Simulation summary

* Sc-Fe-Al compound Sc2Fe2Al [Immm]: PBEsol+SOC average DOS within approximately ±0.2 eV of the Fermi level 0.924 states/eV per atom, largest single-site spin moment (m_max) 1.206 μ_B, magnitude of the largest atomic orbital magnetic moment 0.045 μ_B
* CuCNSe [R3m]: DFT-PBEsol lowest optical-branch frequency at the BZ center (negative for an imaginary mode) 121.8 cm⁻¹, mean electronic dielectric constant ε∞ 5.019, lattice thermal conductivity (κxx + κyy + κzz)/3 at room temperature 3.564 W/m-K, lattice thermal conductivity κ⊥ (normal to c) at room temperature 2.758 W/m-K, κL along the c axis at room temperature 5.177 W/m-K, isotopically pure lattice thermal conductivity κ_pure at room temperature, averaged over x, y and z 3.578 W/m-K
* K3SbO4 [P2/c]: DFT (r2SCAN) convex hull distance ΔE_hull 37 meV atom⁻¹, cohesive energy 3.76 eV atom⁻¹, volumetric mass density 3.88 g/cm3, SOC-corrected formation energy -1.699 eV atom⁻¹
* InAlBP3 [P3m1]: hybrid DFT (HSE06) K0 91 GPa
* Mg-Hf-Rh compound Mg3HfRh4 [P4/mmm]: DFT (r2SCAN) atomic volume 15.3 A^3/atom
* HgZnSe2 [Pna21], interstitial H: hybrid DFT (HSE06) (+/0) level relative to the valence band maximum 1.07 eV, donor ionization energy (+/0) 0.00 eV
* Ag-La-Hg-Sn compound Ag2La4HgSn [Pmmm]: OFR2 formation energy from the elements -0.47 eV atom⁻¹
* SrAg2GeS4 [I222]: hybrid DFT (HSE06) calculated minimum vertical gap between the valence and conduction bands 1.65 eV, calculated Eg (with SOC) 1.41 eV; vs experimental value: SrAg2GeS4 (tetragonal): band gap 1.73 eV
* Tl2OsCl2F4 [C2/m]: r2SCAN shifted to the HSE06 gap calculated absorption onset relative to the band gap 0.02 eV, direct absorption onset at α = 10 μm⁻¹ 3.16 eV, coefficient of direct absorption for 589 nm light 2.0 per μm, ideal solar cell efficiency η (thickness L = 0.5 μm, direct absorption) 11.0 %
* C14H21NO3 [P21]: hybrid DFT (HSE06) calculated bandgap 4.59 eV
* PrBi2O4Cl [P4/mmm]: r2SCAN+SOC intrinsic a-axis thermopower at 900 K -576 μV/K, Seebeck coefficient Sc of the undoped material at 900 K -582 μV/K
* CaHfF6 (calcium hafnium fluoride) [Fm-3m]: r2SCAN shifted to the HSE06 gap direct absorption onset at α = 10 μm⁻¹ 10.20 eV, coefficient of direct absorption for 589 nm light 0.00 per μm, ideal solar cell efficiency η (thickness L = 0.5 μm, direct absorption) 0.0 %
* Ba7As3 (barium arsenide) [P63mc]: r2SCAN+rVV10 cohesive energy 3.49 eV atom⁻¹, volumetric mass density 4.66 g/cm3
* Cu2NiGaS4 [I-42m]: DFT (r2SCAN) maximum local spin magnetic moment μ_spin within a sphere 1.24 μ_B
* Mg2Si [Fm-3m], +1% biaxial strain in the (001) plane: PET-MAD-S 1.6 (machine-learned potential) E_strain 1.892 meV atom⁻¹, average in-plane stress (tensile positive) 1.407 GPa
* Ca2Ir3Si [R-3m]: hybrid DFT (HSE06) lowest optical-branch frequency at the BZ center (negative for an imaginary mode) 58.15 cm⁻¹